- rock-salt titanium monocarbide (TiC), element: Ti: r²SCAN, harmonic upper edge divided by lower edge of the lowest-frequency gap in the r2SCAN phonon spectrum (set to 1 without a gap) 1.1, zero-point vibrational energy (ZPVE) from the r2SCAN meta-GGA 83.7 meV atom⁻¹, harmonic vibrational entropy at 298 K from r2SCAN 24.6 J/(mol K), titanium phonon band centre ω_av (r2SCAN) 309 1/cm, mean force constant of Ti (r2SCAN) 290 N/m, r2SCAN rms vibrational amplitude of Ti per Cartesian direction at 0 K 0.0352 Å [experiment: standard entropy = 5.79 cal/(mol K) (S(298.15 K) - S(0 K))]
- Pd5InAl2 [Cmmm]: r²SCAN, harmonic upper edge divided by lower edge of the lowest-frequency gap in the r2SCAN phonon spectrum (set to 1 without a gap) 1, zero-point vibrational energy (ZPVE) from the r2SCAN meta-GGA 28.8 meV atom⁻¹, harmonic vibrational entropy at 298 K from r2SCAN 284.0 J/(mol K)
- Th₄CS₃ [Cmmm]: r²SCAN, harmonic upper edge divided by lower edge of the lowest-frequency gap in the r2SCAN phonon spectrum (set to 1 without a gap) 1.81, zero-point vibrational energy (ZPVE) from the r2SCAN meta-GGA 35.4 meV atom⁻¹, harmonic vibrational entropy at 298 K from r2SCAN 263.2 J/(mol K)
- tetragonal double perovskite GaSr₂SbO₆: r²SCAN, harmonic upper edge divided by lower edge of the lowest-frequency gap in the r2SCAN phonon spectrum (set to 1 without a gap) 1.07, zero-point vibrational energy (ZPVE) from the r2SCAN meta-GGA 59.5 meV atom⁻¹, harmonic vibrational entropy at 298 K from r2SCAN 219 J/(mol K)